[r2SCAN+rVV10] Rb2PmPuTe4 (P2/m): total magnetic moment μ_tot excluding 4f electrons = 0.00 μB per formula unit
[r2SCAN+rVV10] DyNpPo4 (Imm2): total magnetic moment μ_tot excluding 4f electrons = 3.69 μB per formula unit, magnetisation excluding the 4f contribution = 0.21 T, spin polarization P at E_F (%, excl. 4f moments) = 42
[r2SCAN+U] BaFe4HoO7 (P1): total magnetic moment μ_tot excluding 4f electrons = 1 μB per formula unit, magnetisation excluding the 4f contribution = 0.065 T
[r²SCAN] Cu2DyGaO7Sr2 (Ima2): total magnetic moment μ_tot excluding 4f electrons = 0.00 μB per formula unit
[r²SCAN] IN2NdPu (P21/m): total magnetic moment μ_tot excluding 4f electrons = 0.00 μB per formula unit